Simulation summary

r²SCAN gives hexagonal GaTi₄SiN₂ (#187) (remark: metallic, and in good metals electrons carry most of the heat) an electronic thermal conductivity by Wiedemann Franz at 300 K of 26 W/(m K), a bulk over shear modulus of 1.53, a longitudinal sound speed of 8.05 km/s, a transverse sound speed of 4.76 km/s, a mean sound speed of 5.27 km/s, a Debye temperature of 675 K and a minimum lattice thermal conductivity of 1.8 W/(m K).

r²SCAN gives tetragonal PdV (#123) (remark: metallic, and in good metals electrons carry most of the heat) an electronic thermal conductivity by Wiedemann Franz at 300 K of 41 W/(m K), a bulk over shear modulus of 2.01, a longitudinal sound speed of 5.19 km/s, a transverse sound speed of 2.84 km/s, a mean sound speed of 3.17 km/s, a Debye temperature of 387 K and a minimum lattice thermal conductivity of 1.0 W/(m K).